Computed values

Cs2NaPuCl6 (I4/m, No. 87)
functional: r2SCAN+U
magnetisation: 0.18 T

NbCrGaC (P-6m2, No. 187)
functional: r2SCAN
electrons per atom (filled shells, Nb 4d): 4.1
band centre from the Fermi level (filled shells, Nb 4d): -3.14 eV
electrons per atom (filled shells, Cr 3d): 5.0
band centre from the Fermi level (filled shells, Cr 3d): -2.58 eV
electrons per atom (filled shells, Ga 4s): 1.1
band centre from the Fermi level (filled shells, Ga 4s): -6.40 eV

SrCuHg2F8 (P-1)
functional: r2SCAN+U
volume: 14.3 Å³ per atom

LaYTe3 (Pnma, No. 62)
functional: r2SCAN+rVV10
energy above hull: 12 meV/atom
cohesive energy: 4.99 eV/atom
density: 6.28 g/cm³
formation energy with spin-orbit coupling: -1.767 eV/atom